DFT results

HSE06 + SOC predicts that holes in CsLi2(NH2)3 (space group Cmcm) has a Seebeck coefficient at 900 K and a carrier concentration of 1e+18 cm⁻³ of 729 μV/K, a Seebeck coefficient at 900 K and a carrier concentration of 1e+19 cm⁻³ of 531 μV/K, a Seebeck coefficient at 900 K and a carrier concentration of 1e+20 cm⁻³ of 334 μV/K and a Seebeck coefficient at 900 K and a carrier concentration of 1e+21 cm⁻³ of 149 μV/K. DFT (PBEsol) predicts that Sr3Zn3BiAs2H3 (space group R3) (at 10 gigapascals) has a frequency of the lowest Γ-point optical mode (negative values denote imaginary frequencies) of 79.38 cm^-1. r2SCAN+U predicts that BaNiRuO6 (space group C2) has an electric field gradient (EFG) Vzz at barium nuclei of -3.14 ×10²¹ V/m², a Ba-site field-gradient asymmetry parameter of 0.09, an absolute value of the nuclear quadrupole coupling constant of barium of 17.9 MHz, a highest-frequency Ba NQR line of 8.97 MHz, an electric field gradient (EFG) Vzz at nickel nuclei of 4.65 ×10²¹ V/m² and a Ni-site field-gradient asymmetry parameter of 0.65. r2SCAN+rVV10 gives Pt(111)/Ti2N(111) (remark: this method failed its lab check) an ideal work of separation of 4.39 J m⁻², a work of adhesion (capped at twice the metal surface energy) of 4.20 J m⁻² and a contact angle (CA) of 0 deg. HSE06 + SOC predicts that a Mg0.0625Zn0.9375Te/MgTe0.5625S0.4375 heterostructure (substrate: InP(001)) has an electron barrier from Mg0.0625Zn0.9375Te into MgTe0.5625S0.4375 of -0.182 eV, a hole barrier from Mg0.0625Zn0.9375Te into MgTe0.5625S0.4375 of 0.815 eV, a computed Eg(Zn0.9375Mg0.0625Te) of 2.009 eV and a computed Eg(MgS0.4375Te0.5625) of 2.641 eV. DFT (r2SCAN) predicts that Nd2HgO4 (space group C2/m) (at 600 K) has a wavenumber below which vibrational modes carry 50% of the heat current of 40 cm^-1 and a wavenumber below which vibrational modes carry 90% of the heat current of 127 cm^-1. r2SCAN+rVV10 gives Ni(ClO4)2 (space group R-3) a formation energy from the elements of -0.2 eV atom⁻¹. DFT (r2SCAN) predicts that Eu2Ir3Ga9 (space group Cmcm) has a g(EF) of 0.48 per eV per atom.